First-principles data

Q: What does DFT-PBEsol give for SnHgZn2Te2Se2 (P1)?
A: The electron band mass is 0.43 m₀.

Q: What does r²SCAN+rVV10 give for SrBiS2F (P4/nmm)?
A: The electron band mass is 0.20 m₀.

Task: estimate the PBEsol+D3(BJ) result for ordered Cs2NaSb0.5P0.5 (P-6m2).
Answer: electron band mass 0.18 m₀

Q: What does r²SCAN+U give for NaMo3O8 (C2/m)?
A: The electron band mass is 2.10 m₀.

Q: What does rev-vdW-DF2 give for AlSe (Cmcm) (remark: doubtful)?
A: The electron band mass is 0.46 m₀.

Q: What does SCAN+rVV10 give for La2PdZnO6 (R-3)?
A: The electron band mass is 1.43 m₀.

Task: estimate the r²SCAN+U+rVV10 result for Cs3MoBr7 (Cm).
Answer: electron band mass 3.60 m₀

Task: estimate the DFT-r2SCAN result for SrZnSSe (R3m).
Answer: electron band mass 0.19 m₀

Q: What does r²SCAN+rVV10 give for PtC8H12S4 (P-1)?
A: The electron band mass is 2.50 m₀.

Q: What does DFT-r2SCAN give for LaGa3SnS7 (P21/c)?
A: The electron band mass is 2.10 m₀.

Q: What does rVV10 give for Te2SbAsCl2 (Cm)?
A: The electron band mass is 0.21 m₀.

Q: What does r²SCAN+D3(BJ)-ATM give for Y2InCu3O6 (C2/m)?
A: The electron band mass is 0.75 m₀.